Computed values

At the DFT-r2SCAN level, La2YMn3P3O3 (space group Cmme, no. 67) shows a crystallographic density D_x of 5.29 g/cm³, a ΔE vs. competing phases of 6 meV per atom and an atomization energy per atom of 5.58 eV per atom.
According to derived from perturbation theory for the dielectric response (r2SCAN), ScTeCl (space group C2/m) has a highest principal index of refraction of 2.84 and a largest principal value of Z*(Sc) of 4.74 e.
According to DFT-r2SCAN, AlSbO4 (aluminum antimonate) (space group I41md, no. 109) (remark: without LO-TO splitting) has an ω_max(Γ) of 828 cm⁻¹.
At the PBEsol+DMFT at 600 K with a fixed double counting, paramagnetic level, CaNi2C (space group P6422, no. 181) (double counting: fixed, kelvin: 600) shows a DMFT-calculated electronic gap of the paramagnet of 0.0 eV, an effective mass enhancement from dynamical mean-field theory of 1.2, a γ_DMFT per f.u. of 3.2 mJ/(mol K²), a maximum persistent local magnetic moment along one axis in the paramagnetic state (DMFT) of 0.0 μ_B and a maximum DMFT instantaneous local moment √⟨m_z²⟩ of 1.00 μ_B.
At the GW (G0W0 from PBE) level, HfTiO4 (space group I-4m2) (+2.25% shear strain between [110] and [001]) (remark: doubtful: the cells may differ in a second way, such as a distortion that only some of them made, so their differences needn't come from the stated change) shows a computed smallest valence-to-conduction band gap at the same k-point of 4.604 eV.
According to DFT-r2SCAN, NaLi3(NO3)4 (space group R32, no. 155) has a crystallographic density D_x of 2.35 g/cm³ and an atomization energy per atom of 3.96 eV per atom.
According to DFT-PBEsol, ordered NiGe0.5Si0.5 (space group Pmm2, no. 25) has a lowest optical-branch frequency at the BZ center (negative for an imaginary mode) of 142.2 cm⁻¹, a λ_ep of 0.221 and a conduction-electron mean free path at 300 K of 13.41 nm.
At the DFT (LDA) level, ZnAgSb (space group F-43m, no. 216) shows a cell volume per atom of 20.6 Å³/atom.
According to DFT-PBEsol, KRh2P2 (space group I4/mmm) has an elastic tensor component C33 of 56.72 GPa, an elastic tensor component C44 of 19.84 GPa, a VRH Poisson's ratio of 0.239, an aggregate compressional wave velocity V_P of 4.603 km/s, a S-wave velocity of the polycrystalline material of 2.695 km/s and a θ_D from elastic constants of 330.9 K.
According to vdW-DF-cx, Mg(OH)2·H2O (space group P1, no. 1) has a magnetization M of 0.00 μB/atom.
At the DFT-r2SCAN level, Ca2PaSi6 (space group P-3m1, no. 164) shows a magnetization M of 0.00 μB/atom.
According to r2SCAN+rVV10, Sr4Ni11O25 (space group P-1, no. 2) has a cell volume per atom of 11.4 Å³/atom.